First-principles data

[Stillinger-Weber (force field)] Cd4Se2STe (space group #6): unit cell volume = 227.2 Å³, number of formula units Z = 1
[DFT-r2SCAN] FeCoNi2 (space group #65): cell volume = 87.28 Å³, number of atoms in the cell = 8, volume per atom = 10.91 Å³
[DFT-r2SCAN] CaZn4O5 (space group #82): unit cell volume (Z = 2) = 254.2 Å³, volume per atom = 12.71 Å³
[SevenNet-0 (machine-learned potential)] CuMnO2 (space group R-3m): cell volume (hexagonal axes, 12 atoms) = 145.8 Å³
[r2SCAN+rVV10] ScAs3Se2Te4 (space group #160): unit cell volume (hexagonal axes, Z = 3) = 798.8 Å³
[DFT-PBEsol] beta-Si3N4 (space group P63/m): cell volume = 146.7 Å³, number of atoms in the cell = 14
[DFT-PBEsol] LiSbTe2 (space group #164): conventional cell volume = 109.8 Å³, number of formula units Z = 1
[r2SCAN+rVV10] ErPuI6 (space group #148): unit cell volume (hexagonal axes, Z = 3) = 992.6 Å³
[DFT-PBEsol] Hf4Ir2Co (space group #166): volume of the conventional unit cell (hexagonal axes) = 382.8 Å³, number of atoms in the cell = 21
[EAM (force field)] Mg5Zr4 (space group #139): volume of the conventional unit cell = 394.9 Å³, number of atoms in the cell = 18, volume per atom = 21.94 Å³
[PET-OMat-S (machine-learned potential)] Mn2Fe3Co2 (space group Cm): cell volume V = 157.8 Å³, number of formula units Z = 2, volume per atom = 11.27 Å³
[DFT (LDA)] AuInSb2 (space group Pmm2): cell volume V = 91.39 Å³, number of formula units Z = 1
[DFT-r2SCAN] 2H-CuAlO2 (space group #194): cell volume V = 79.20 Å³, number of formula units Z = 2, volume per atom = 9.900 Å³
[DFT-r2SCAN] KRbPt2F12 (space group #166): cell volume V (hexagonal axes) = 735.2 Å³, number of atoms in the cell = 48, volume per atom = 15.32 Å³
[DFT-r2SCAN] InSb2S4Cl (space group #12): volume of the conventional unit cell = 808.0 Å³, number of formula units Z = 4
[DFT-HSE06] Hg2Mg3Se3Te2 (space group #8): volume of the conventional unit cell = 602.4 Å³, number of formula units Z = 2
[r2SCAN+rVV10] Sr3CeS7 (space group #44): cell volume V (22 atoms) = 549.3 Å³
[DFT-r2SCAN] CsK3CdAsP (space group #160): volume of the conventional unit cell (hexagonal axes, 21 atoms) = 842.1 Å³, volume per atom = 40.10 Å³
[DFT-PBEsol] PbGe7 (space group #115): cell volume V = 199.5 Å³, number of formula units Z = 1
[DFT-r2SCAN] InGa3Se4Te2 (space group #8): volume of the unit cell = 580.2 Å³, number of formula units Z = 2
[DFT-r2SCAN] TiCuGaGe (space group Pmmm): unit cell volume = 57.48 Å³, number of formula units Z = 1
[DFT-r2SCAN] LiSbS2 (space group #12): volume of the unit cell (16 atoms) = 360.2 Å³
[r2SCAN+D4] MoPSe2 (space group #164): unit-cell volume = 166.7 Å³, number of formula units Z = 2
[DFT-r2SCAN] CsHg2TlTe3Se (space group P1): volume of the unit cell (Z = 1) = 325.7 Å³
[AM05] Li3PO4 (space group #121): volume of the conventional unit cell (Z = 2) = 157.9 Å³
[optPBE-vdW] Fe3PbSn2 (space group #191) (remark: not the ground state): conventional cell volume (Z = 1) = 113.2 Å³, volume per atom = 18.87 Å³
[vdW-DF3-opt2] α-SbO2: volume of the conventional unit cell (24 atoms) = 316.8 Å³
[PET-MAD-S 1.6+D3(BJ) (machine-learned potential)] BaAgTeF (space group #129): unit cell volume (Z = 2) = 196.1 Å³, volume per atom = 24.52 Å³
[MACE-MPA-0 (machine-learned potential)] PdIr3Si4 (space group #6): conventional cell volume (8 atoms) = 116.9 Å³
[DFT-PBEsol] Li2CdSn (space group Fm-3m): cell volume = 289.4 Å³, number of atoms in the cell = 16, volume per atom = 18.09 Å³
[HSE06+D3] Bi2SeTe2 (space group #12): unit cell volume = 326.0 Å³, number of formula units Z = 2
[TPSS] In2GaAlO6 (space group P-6m2): cell volume (10 atoms) = 114.5 Å³, volume per atom = 11.45 Å³